orthorhombic Ni5Zn2Sn (Cmmm)
functional: r2SCAN
ρ: 9.23 g/cm3
decomposition energy (negative if stable): 57 meV atom⁻¹
cohesive energy Ec: 3.82 eV/atom
density of states at the Fermi level: 0.28 per eV per atom

tetragonal NbCd2Ag (P4/mmm)
functional: PBEsol
lowest optical phonon frequency at Γ (imaginary shown as negative): 79.03 cm^-1
ab-plane electron-phonon resistivity at 300 K: 12.48 uOhm cm
phonon contribution to the c-axis resistivity at 300 K: 29.78 uOhm cm
λep: 0.415
electron mean free path at 300 K: 8.134 nm

2H-MoS2 (P63/mmc), Cl on S's site next to Se on S's site
functional: HSE06
remark: Cl_S–Se_S(0) has its parts in two layers; shallow levels aren't counted
most negative thermodynamically stable charge state: 0 e

monoclinic CdP4 (P21/c), for T = 300 K
functional: r2SCAN
third- to second-order force ratio F3/F2 in percent at classical thermal displacements: 17
percentage share of four-phonon interactions in the scattering of heat-conducting phonons: 24
tunnelling contribution as a percentage of thermal conductivity: 11